Computed values

orthorhombic Ca7 Ge1 N2 Sn2 (space group Cmmm, no. 65); r²SCAN (remark: metallic, and in good metals electrons carry most of the heat); bulk over shear modulus: 1.22; longitudinal sound speed: 5.49 km/s; transverse sound speed: 3.44 km/s; mean sound speed: 3.78 km/s; Debye temperature: 394 K; minimum lattice thermal conductivity: 0.84 W/(m K)
triclinic Fe1 Ga1 Y4 (space group P-1, no. 2); r²SCAN (remark: metallic, and in good metals electrons carry most of the heat); bulk over shear modulus: 2.51; longitudinal sound speed: 3.81 km/s; transverse sound speed: 1.94 km/s; mean sound speed: 2.17 km/s; Debye temperature: 218 K; minimum lattice thermal conductivity: 0.48 W/(m K)
CaYIr (space group C2/m); r²SCAN (remark: metallic, and in good metals electrons carry most of the heat); bulk over shear modulus: 1.95; longitudinal sound speed: 3.39 km/s; transverse sound speed: 1.87 km/s; mean sound speed: 2.08 km/s; Debye temperature: 208 K; minimum lattice thermal conductivity: 0.44 W/(m K)
Sc6BiAs2Se3 (space group C2/m); r²SCAN (remark: metallic, and in good metals electrons carry most of the heat); bulk over shear modulus: 1.56; longitudinal sound speed: 5.19 km/s; transverse sound speed: 3.05 km/s; mean sound speed: 3.38 km/s; Debye temperature: 362 K; minimum lattice thermal conductivity: 0.81 W/(m K)
monoclinic Pd3 Pt4 Zr2 (space group C2/m, no. 12); r²SCAN (remark: metallic, and in good metals electrons carry most of the heat); bulk over shear modulus: 2.70; longitudinal sound speed: 4.65 km/s; transverse sound speed: 2.32 km/s; mean sound speed: 2.60 km/s; Debye temperature: 306 K; minimum lattice thermal conductivity: 0.81 W/(m K)
orthorhombic Al6 Fe5 Rh1 (space group Cmmm, no. 65); r²SCAN (remark: metallic, and in good metals electrons carry most of the heat); bulk over shear modulus: 1.65; longitudinal sound speed: 6.72 km/s; transverse sound speed: 3.89 km/s; mean sound speed: 4.32 km/s; Debye temperature: 551 K; minimum lattice thermal conductivity: 1.5 W/(m K)
orthorhombic Ag3 Al1 Sr4 (space group Pmm2, no. 25); r²SCAN (remark: metallic, and in good metals electrons carry most of the heat); bulk over shear modulus: 2.50; longitudinal sound speed: 3.10 km/s; transverse sound speed: 1.58 km/s; mean sound speed: 1.77 km/s; Debye temperature: 166 K; minimum lattice thermal conductivity: 0.34 W/(m K)
cryolite-type Na3NiF6; r2SCAN+U; bulk over shear modulus: 2.01; longitudinal sound speed: 5.22 km/s; transverse sound speed: 2.85 km/s; mean sound speed: 3.18 km/s; Debye temperature: 413 K; minimum lattice thermal conductivity: 1.2 W/(m K)
triclinic C8H20Br2CoO6 (space group P-1, no. 2); r2SCAN+rVV10; bulk over shear modulus: 1.63; longitudinal sound speed: 3.64 km/s; transverse sound speed: 2.12 km/s; mean sound speed: 2.35 km/s; Debye temperature: 332 K; minimum lattice thermal conductivity: 0.99 W/(m K)
Heusler UNi2Sn; r²SCAN (remark: metallic, and in good metals electrons carry most of the heat); bulk over shear modulus: 3.63; longitudinal sound speed: 3.98 km/s; transverse sound speed: 1.79 km/s; mean sound speed: 2.01 km/s; Debye temperature: 233 K; minimum lattice thermal conductivity: 0.63 W/(m K)
tetragonal Al1 Bi2 In1 (space group I-42d, no. 122); r2SCAN+rVV10 (remark: metallic, and in good metals electrons carry most of the heat); bulk over shear modulus: 2.00; longitudinal sound speed: 3.23 km/s; transverse sound speed: 1.77 km/s; mean sound speed: 1.97 km/s; Debye temperature: 180 K; minimum lattice thermal conductivity: 0.35 W/(m K)
trigonal F6 Mg2 Zn1 (space group P-3m1, no. 164); r²SCAN; bulk over shear modulus: 1.94; longitudinal sound speed: 5.95 km/s; transverse sound speed: 3.29 km/s; mean sound speed: 3.67 km/s; Debye temperature: 487 K; minimum lattice thermal conductivity: 1.4 W/(m K)
Sr2Au4Ga3Si (space group P-4m2); r²SCAN (remark: metallic, and in good metals electrons carry most of the heat); bulk over shear modulus: 2.84; longitudinal sound speed: 3.53 km/s; transverse sound speed: 1.73 km/s; mean sound speed: 1.94 km/s; Debye temperature: 209 K; minimum lattice thermal conductivity: 0.51 W/(m K)
tetragonal Cr1 Pt9 Ti2 (space group P4/mmm, no. 123); r²SCAN (remark: metallic, and in good metals electrons carry most of the heat); bulk over shear modulus: 2.29; longitudinal sound speed: 4.73 km/s; transverse sound speed: 2.48 km/s; mean sound speed: 2.78 km/s; Debye temperature: 335 K; minimum lattice thermal conductivity: 0.89 W/(m K)
skutterudite PrFe4As12; r²SCAN (remark: metallic, and in good metals electrons carry most of the heat); bulk over shear modulus: 1.30; longitudinal sound speed: 5.84 km/s; transverse sound speed: 3.60 km/s; mean sound speed: 3.98 km/s; Debye temperature: 462 K; minimum lattice thermal conductivity: 1.1 W/(m K) [lab value: Debye temperature = 356 K (filled skutterudite, single crystal, calorimetric)]
monoclinic Ba1 F9 Fe2 Na1 (space group P21/c, no. 14); r2SCAN+U; bulk over shear modulus: 2.44; longitudinal sound speed: 4.41 km/s; transverse sound speed: 2.27 km/s; mean sound speed: 2.54 km/s; Debye temperature: 318 K; minimum lattice thermal conductivity: 0.88 W/(m K)
Ca10Al6Ge9 (space group R-3m); r²SCAN; bulk over shear modulus: 1.32; longitudinal sound speed: 5.53 km/s; transverse sound speed: 3.40 km/s; mean sound speed: 3.75 km/s; Debye temperature: 390 K; minimum lattice thermal conductivity: 0.84 W/(m K)
MnSi (space group P21/c); r²SCAN (remark: metallic, and in good metals electrons carry most of the heat); bulk over shear modulus: 2.09; longitudinal sound speed: 7.15 km/s; transverse sound speed: 3.86 km/s; mean sound speed: 4.31 km/s; Debye temperature: 565 K; minimum lattice thermal conductivity: 1.6 W/(m K) [lab value: MnSi (B20, P213): Debye temperature = 660 K (from elastic constants)]
monoclinic As5 I1 Te7 (space group Cm, no. 8); r2SCAN+rVV10; bulk over shear modulus: 1.38; longitudinal sound speed: 2.73 km/s; transverse sound speed: 1.66 km/s; mean sound speed: 1.83 km/s; Debye temperature: 175 K; minimum lattice thermal conductivity: 0.35 W/(m K)
trigonal O6 Pb1 Pt1 Te1 (space group P-31c, no. 163); r²SCAN; bulk over shear modulus: 2.42; longitudinal sound speed: 4.63 km/s; transverse sound speed: 2.39 km/s; mean sound speed: 2.68 km/s; Debye temperature: 327 K; minimum lattice thermal conductivity: 0.88 W/(m K)
monoclinic C5 Co3 La4 (space group C2/m, no. 12); r²SCAN (remark: metallic, and in good metals electrons carry most of the heat); bulk over shear modulus: 2.99; longitudinal sound speed: 4.54 km/s; transverse sound speed: 2.18 km/s; mean sound speed: 2.46 km/s; Debye temperature: 284 K; minimum lattice thermal conductivity: 0.75 W/(m K)
tetragonal Ca1 Sn2 Y2 (space group P4/mbm, no. 127); r²SCAN (remark: metallic, and in good metals electrons carry most of the heat); bulk over shear modulus: 1.47; longitudinal sound speed: 4.61 km/s; transverse sound speed: 2.76 km/s; mean sound speed: 3.05 km/s; Debye temperature: 296 K; minimum lattice thermal conductivity: 0.60 W/(m K)
MgWIr2 (space group P4/mmm); r²SCAN (remark: metallic, and in good metals electrons carry most of the heat); bulk over shear modulus: 1.60; longitudinal sound speed: 4.84 km/s; transverse sound speed: 2.82 km/s; mean sound speed: 3.13 km/s; Debye temperature: 378 K; minimum lattice thermal conductivity: 0.96 W/(m K)
cubic Co4 Ru1 Sc1 (space group F-43m, no. 216); r²SCAN (remark: metallic, and in good metals electrons carry most of the heat); bulk over shear modulus: 2.69; longitudinal sound speed: 5.82 km/s; transverse sound speed: 2.90 km/s; mean sound speed: 3.25 km/s; Debye temperature: 414 K; minimum lattice thermal conductivity: 1.2 W/(m K)
LaMg9Ag3 (space group C2/m); r²SCAN (remark: metallic, and in good metals electrons carry most of the heat); bulk over shear modulus: 1.97; longitudinal sound speed: 4.63 km/s; transverse sound speed: 2.54 km/s; mean sound speed: 2.84 km/s; Debye temperature: 302 K; minimum lattice thermal conductivity: 0.69 W/(m K)
C7H6S5 (space group P-1); r2SCAN+rVV10; bulk over shear modulus: 1.91; longitudinal sound speed: 3.32 km/s; transverse sound speed: 1.84 km/s; mean sound speed: 2.05 km/s; Debye temperature: 259 K; minimum lattice thermal conductivity: 0.70 W/(m K)
monoclinic Mo1 Zr5 (space group C2/m, no. 12); r²SCAN (remark: metallic, and in good metals electrons carry most of the heat); bulk over shear modulus: 2.39; longitudinal sound speed: 4.67 km/s; transverse sound speed: 2.42 km/s; mean sound speed: 2.70 km/s; Debye temperature: 288 K; minimum lattice thermal conductivity: 0.68 W/(m K)
orthorhombic Cu2 O3 Si1 (space group Cmc21, no. 36); r²SCAN; bulk over shear modulus: 4.15; longitudinal sound speed: 4.33 km/s; transverse sound speed: 1.85 km/s; mean sound speed: 2.09 km/s; Debye temperature: 272 K; minimum lattice thermal conductivity: 0.86 W/(m K)
tetragonal Ba3 Ni2 O6 (space group I4/mmm, no. 139); r2SCAN+U (remark: metallic, and in good metals electrons carry most of the heat); bulk over shear modulus: 2.07; longitudinal sound speed: 5.08 km/s; transverse sound speed: 2.75 km/s; mean sound speed: 3.07 km/s; Debye temperature: 369 K; minimum lattice thermal conductivity: 0.96 W/(m K)
rhombohedral Ba3 Pd8 Sr1 (space group R3m, no. 160); r²SCAN (remark: metallic, and in good metals electrons carry most of the heat); bulk over shear modulus: 2.92; longitudinal sound speed: 3.70 km/s; transverse sound speed: 1.80 km/s; mean sound speed: 2.02 km/s; Debye temperature: 217 K; minimum lattice thermal conductivity: 0.53 W/(m K)
rhombohedral As1 La1 O1 Zn1 (space group R-3m, no. 166); r²SCAN; bulk over shear modulus: 1.89; longitudinal sound speed: 4.94 km/s; transverse sound speed: 2.75 km/s; mean sound speed: 3.07 km/s; Debye temperature: 339 K; minimum lattice thermal conductivity: 0.80 W/(m K)
tetragonal B1 Co2 Ir1 Sc1 (space group P4/mmm, no. 123); r²SCAN (remark: metallic, and in good metals electrons carry most of the heat); bulk over shear modulus: 1.88; longitudinal sound speed: 5.53 km/s; transverse sound speed: 3.09 km/s; mean sound speed: 3.44 km/s; Debye temperature: 441 K; minimum lattice thermal conductivity: 1.2 W/(m K)